Reported measurements

| composition | unit cell volume [Å³], experimental |
|---|---|
| TlB(CN)4 (tetragonal, I41/a, 40 atoms per cell) | 732.8 |
| Pt3Mo (P4/mmm, Z = 1) | 59.77 |
| Ba2ErNbO6 (cubic double perovskite, Fm-3m, 40 atoms per cell) | 596.8 |
| K2PdCl6 (cubic, Fm-3m, 36 atoms per cell) | 929.7 |